Simulation summary

crystal, symmetry, functional, result
Ge4Si, I-4m2, DFT-PBEsol, unit-cell volume 453.9 Å³; number of atoms in the cell 20
tetragonal FrBrCl, "I4/mmm, tetragonal", r²SCAN+rVV10, unit-cell volume (Z = 4) 499.4 Å³
rhombohedral AuFeSe2, "R3m, rhombohedral", DFT-PBE, unit-cell volume (hexagonal axes) 288.1 Å³; number of formula units Z 3; volume per atom 24.01 Å³
hexagonal Fr6Se2IBr, "P-6m2, hexagonal", HSE12, unit-cell volume 606.8 Å³; number of atoms in the cell 10
SrY3Te4, Pm-3m, r²SCAN+rVV10, unit-cell volume 243.8 Å³; number of formula units Z 1; volume per atom 30.48 Å³
orthorhombic Au3SnBi2, "Fmmm, orthorhombic", DFT-PBEsol, unit-cell volume (Z = 4) 580.1 Å³; volume per atom 24.17 Å³
orthorhombic PbSnMgTe3, "Imm2, orthorhombic", DFT (r2SCAN), unit-cell volume 376.7 Å³; number of atoms in the cell 12
CaPdAu, Imma, HSE12s, unit-cell volume (Z = 4) 243.3 Å³; volume per atom 20.27 Å³
orthorhombic V5Ru, "Cmmm, orthorhombic", DFT (r2SCAN), unit-cell volume (12 atoms) 157.8 Å³; volume per atom 13.15 Å³
triclinic Li11P2S9Cl3, "P1, triclinic", r²SCAN+rVV10, unit-cell volume (25 atoms) 470.2 Å³
cubic Sc6Al2NO, "Fm-3m, cubic", SCAN, unit-cell volume 675.6 Å³; number of formula units Z 4
monoclinic CaIn4BiSb, "Cm, monoclinic", vdW-DF3-opt2, unit-cell volume (14 atoms) 388.2 Å³
Ti2NbAl8, Cm, DFT-PBE, unit-cell volume (22 atoms) 354.9 Å³
orthorhombic GdV2O4, "Fddd, orthorhombic", r²SCAN+U+rVV10, unit-cell volume 637.8 Å³; number of atoms in the cell 56
orthorhombic Sn2SiGe, "Imm2, orthorhombic", DFT-PBE, unit-cell volume 461.4 Å³; number of formula units Z 4
trigonal Ru3Si2, "P-3m1, trigonal", DFT (LDA), unit-cell volume 67.75 Å³; number of formula units Z 1
half-Heusler NiMnSb, -, DFT (r2SCAN), unit-cell volume (Z = 4) 204.5 Å³
monoclinic Co7Ni2Ir, "C2/m, monoclinic", DFT (r2SCAN), unit-cell volume (20 atoms) 224.0 Å³
orthorhombic La2Ni2I, "Ama2, orthorhombic", DFT-PBEsol, unit-cell volume (20 atoms) 499.8 Å³; volume per atom 24.99 Å³
Hf3C2, R-3m, DFT (r2SCAN), unit-cell volume (hexagonal axes) 223.5 Å³; number of formula units Z 3
tetragonal La2Cu2S5, "P42/m, tetragonal", DFT (r2SCAN), unit-cell volume 399.9 Å³; number of formula units Z 2; volume per atom 22.22 Å³
trigonal CuCrF6, "P-31c, trigonal", r²SCAN+U, unit-cell volume 170.2 Å³; number of atoms in the cell 16
rhombohedral TlRhSe2, "R-3m, rhombohedral", DFT (LDA), "unit-cell volume (hexagonal axes, 12 atoms) 261.3 Å³; volume per atom 21.78 Å³"
tetragonal gallium vanadate, "I-4, tetragonal", DFT (r2SCAN), unit-cell volume (Z = 2) 234.2 Å³
orthorhombic Sr5CoP4, "Cmmm, orthorhombic", DFT (r2SCAN), unit-cell volume 1220 Å³; number of formula units Z 4; volume per atom 30.51 Å³
MgPb2Hg3S6, P4/mmm, PET-MAD-S 1.6 (machine-learned potential), unit-cell volume 272.9 Å³; number of atoms in the cell 12
trigonal ZrTiSe2Te2, "P3m1, trigonal", r²SCAN+D3(BJ), unit-cell volume 158.2 Å³; number of formula units Z 1
orthorhombic PbPdS2, "Imma, orthorhombic", DFT-PBEsol, unit-cell volume 343.0 Å³; number of formula units Z 4
orthorhombic YAlC, "Cmcm, orthorhombic", DFT (r2SCAN), unit-cell volume (12 atoms) 214.9 Å³
LiBH4, Ama2, r²SCAN+D4, unit-cell volume (Z = 4) 196.3 Å³; volume per atom 8.180 Å³
monoclinic NdCF, "C2/m, monoclinic", rev-vdW-DF2, unit-cell volume (12 atoms) 185.4 Å³
tetragonal LiAlGeTe4, "I-4, tetragonal", r²SCAN+rVV10, unit-cell volume 434.3 Å³; number of formula units Z 2; volume per atom 31.02 Å³